compound & symmetry & functional & result \\
\hline
ScWCr & Imma, no. 74 & DFT-r2SCAN & mean spins with what they induce (Cr) 2.22 μB \\
Y3Au2Si3 & Cmcm, no. 63 & DFT-r2SCAN & elastic constant (C11) 190 GPa; elastic constant (C12) 82.4 GPa; elastic constant (C13) 50.6 GPa; elastic constant (C22) 176 GPa; elastic constant (C23) 62.0 GPa; elastic constant (C33) 178 GPa \\